DFT results

- Ag2MnSnTe4 (space group I-42m): DFT (r2SCAN) density 5.66 g/cm³, energy above competing phases 2 meV/atom, cohesive energy 2.93 eV/atom
- LiRhSiO4 (space group P4122): DFT (r2SCAN) density 5.00 g/cm³, energy above competing phases 24 meV/atom, cohesive energy 5.41 eV/atom
- AlRhO3 (space group R-3): DFT (r2SCAN) density 6.14 g/cm³, energy above competing phases 85 meV/atom, cohesive energy 5.53 eV/atom
- CsBe2H5 (space group C2): DFT (r2SCAN) density 2.44 g/cm³, cohesive energy 2.72 eV/atom
- CuTe2 (space group Pa-3): DFT (r2SCAN) density 7.24 g/cm³, energy above competing phases 48 meV/atom, cohesive energy 2.82 eV/atom, states at Fermi level 0.60 per eV per atom
- ScInPb2 (space group P4/mmm): r²SCAN+rVV10 density 9.41 g/cm³, cohesive energy 3.51 eV/atom, states at Fermi level 0.516 per eV per atom
- alpha-GeTe (space group R3m): r²SCAN+D4 density 5.94 g/cm³; vs experimental value: density 6.2 g/cm³
- Al2ReN4 (space group Fd-3m): DFT (r2SCAN) density 7.01 g/cm³, cohesive energy 5.56 eV/atom, states at Fermi level 0.166 per eV per atom
- Cs6KAgO2 (space group P-6m2): DFT (r2SCAN) density 3.04 g/cm³, energy above competing phases 78 meV/atom, cohesive energy 1.98 eV/atom
- Y4B5F4 (space group Amm2): DFT (r2SCAN) density 4.61 g/cm³, energy above competing phases 42 meV/atom, cohesive energy 6.08 eV/atom, states at Fermi level 0.20 per eV per atom
- Ba2SrTi3O9 (space group Cmc21): DFT (r2SCAN) density 5.53 g/cm³, energy above competing phases 26 meV/atom, cohesive energy 6.43 eV/atom
- MnWCl5 (space group C2221): r²SCAN+U+rVV10 density 4.00 g/cm³, energy above competing phases 87 meV/atom